Sc2O3 in R-3c was studied in DFT-LDA, where its volume of the conventional unit cell (hexagonal axes, Z = 6) equals 336.2 Å³.
Within PW91, HfTi₂CN₂ in P3̄m1 is found to have a volume of the conventional unit cell (6 atoms) of 63.64 Å³ and a volume per atom of 10.61 Å³.
Within rVV10, tetragonal TlInSe2 in I4/mcm is found to have a unit cell volume (Z = 4) of 469.8 Å³.
Within GGA-PBEsol, Ti₄Rh₃Au₅ in C2/m is found to have a volume of the conventional unit cell (Z = 2) of 371.6 Å³.
Within r2SCAN meta-GGA, BaSrNiWO6 in F-43m is found to have a conventional cell volume (40 atoms) of 510.1 Å³.
Within GGA-PBEsol, AuAsTe in C2/m is found to have a unit cell volume (12 atoms) of 284.7 Å³.
BaCu₃O₄ in Cmmm was studied in r2SCAN meta-GGA, where its volume of the conventional unit cell equals 239.0 Å³, its number of formula units Z equals 2 and its volume per atom equals 14.94 Å³.
Within r2SCAN meta-GGA, Mn₃B in P4₂/n is found to have a unit cell volume (32 atoms) of 328.6 Å³ and a volume per atom of 10.27 Å³.
Within r2SCAN meta-GGA, Ag₂HgSnSe₃S in Cm is found to have a unit cell volume (16 atoms) of 435.6 Å³.
LiTi₃N₄ in Cmmm was studied in r2SCAN meta-GGA, where its conventional cell volume (Z = 2) equals 148.3 Å³.
Ho₉VRe₃Pb in P6₃/mmc was studied in GGA-PBE, where its unit cell volume (28 atoms) equals 697.2 Å³.
ZnLa₂MnO₆ in R3̄ was studied in GGA-PBEsol, where its conventional cell volume (hexagonal axes) equals 348.0 Å³ and its number of formula units Z equals 3.
Within DFT-LDA, TiSi₂C₃ in P3m1 is found to have a unit cell volume (Z = 2) of 131.1 Å³.
Within rVV10, Ge₂VBiS₅ in P3m1 is found to have a unit cell volume (Z = 1) of 195.7 Å³.
BaYAlTiO₆ in Pc was studied in MS2, where its volume of the unit cell equals 228.0 Å³, its number of formula units Z equals 2 and its volume per atom equals 11.40 Å³.
FeCoRhSbAs₄ in P2₁/c was studied in r2SCAN+rVV10, where its unit cell volume (Z = 4) equals 565.1 Å³.